Q: What does DFT (r2SCAN) give for Na2Li2ZrO4 (C2/m)?
A: The cell volume V (18 atoms) is 216.0 Å³ and the volume per atom is 12.00 Å³.

Q: What does DFT (r2SCAN) give for Ti4AlCN2 (P63/mmc, no. 194)?
A: The cell volume is 183.2 Å³, the number of atoms in the cell is 16 and the volume per atom is 11.45 Å³.

Task: estimate the DFT (r2SCAN) result for ScHf2Ni2 (P4/mbm).
Answer: unit cell volume 172.4 Å³ and number of formula units Z 2

Task: estimate the DFT (r2SCAN) result for Mg2Mo3O8 (R3m, no. 160).
Answer: volume of the unit cell (hexagonal axes, 39 atoms) 454.7 Å³ and volume per atom 11.66 Å³

Q: What does DFT (r2SCAN) give for Ba3Ni3As4 (C2/m, no. 12)?
A: The volume of the unit cell (40 atoms) is 977.2 Å³.

Q: What does Stillinger-Weber (force field) give for Hg4SeTe3 (P3m1)?
A: The conventional cell volume is 258.0 Å³ and the number of formula units Z is 1.

Task: estimate the WC result for cubic titanium carbide.
Answer: unit-cell volume (8 atoms) 79.60 Å³

Task: estimate the HSE06+D3 result for C6F8O4 (P-1).
Answer: unit cell volume 224.3 Å³ and number of formula units Z 1

Q: What does PET-MAD-S 1.6+D3(BJ) (machine-learned potential) give for CdAs2O6 (P-31m)?
A: The cell volume V (Z = 1) is 98.59 Å³ and the volume per atom is 10.95 Å³.

Task: estimate the r2SCAN-L result for Zn3Si (P63/mmc, no. 194) (remark: doubtful: it relaxed to a cell whose proportions differ from the given one's by over 8%).
Answer: volume of the conventional unit cell 126.8 Å³ and number of formula units Z 2

Q: What does DFT (LDA) give for indium arsenide (InAs) (C2/m, no. 12)?
A: The conventional cell volume (Z = 2) is 85.66 Å³ and the volume per atom is 21.42 Å³.

Q: What does vdW-DF3-opt2 give for YPtAg (Cmcm, no. 63)?
A: The unit-cell volume (12 atoms) is 242.0 Å³ and the volume per atom is 20.17 Å³.